Task: estimate the r²SCAN result for BaBi6O4(AsO4)4 (P-1).
Answer: unit cell volume (Z = 1) 465.3 Å³

Task: estimate the r²SCAN result for B2 InRh.
Answer: conventional cell volume (2 atoms) 32.90 Å³

Task: estimate the MS1 result for trigonal In3NP2 (No. 156).
Answer: conventional cell volume (Z = 2) 269.2 Å³

Q: What does AM05 give for rhombohedral GeSi3O8 (No. 160)?
A: The unit cell volume (hexagonal axes) is 662.8 Å³, the number of formula units Z is 3 and the volume per atom is 18.41 Å³.

Task: estimate the r²SCAN+rVV10 result for tetragonal HfCrO5 (No. 85).
Answer: unit cell volume (14 atoms) 184.7 Å³ and volume per atom 13.19 Å³

Task: estimate the r²SCAN result for Sc3Se2Te2 (C2/m).
Answer: unit cell volume (Z = 2) 364.9 Å³ and volume per atom 26.06 Å³

Task: estimate the r²SCAN+D3(BJ) result for TiRh4Zn2Al (P4/mmm).
Answer: unit cell volume (8 atoms) 106.3 Å³

Q: What does PET-OMat-S (machine-learned potential) give for rhombohedral AlCr3Y2 (No. 166)?
A: The cell volume V (hexagonal axes, 18 atoms) is 334.6 Å³.